DFT results

Compound	Space group	Method	Result
PtCu5Co4	P3m1	DFT-PBEsol	volume of the conventional unit cell 115.3 Å³; number of atoms in the cell 10; volume per atom 11.53 Å³
PbIn2CrF8	P-1	r²SCAN+U	volume of the conventional unit cell 185.6 Å³; number of atoms in the cell 12
Sc7Ge2Te2	Imm2	DFT-PBEsol	volume of the conventional unit cell (22 atoms) 476.7 Å³
MgBeSbH	P3m1	DFT (r2SCAN)	volume of the conventional unit cell 62.01 Å³; number of formula units Z 1
W5B21	P63/m	PBE+D3	volume of the conventional unit cell (Z = 2) 436.8 Å³; volume per atom 8.400 Å³
Ba4Ge3S9Cl2	P63	BEEF-vdW	volume of the conventional unit cell (36 atoms) 1073 Å³
BaSr5O6	C2/m	DFT (r2SCAN)	volume of the conventional unit cell 428.4 Å³; number of atoms in the cell 24
Ta2Al3	Fdd2	EAM (force field)	volume of the conventional unit cell (40 atoms) 682.0 Å³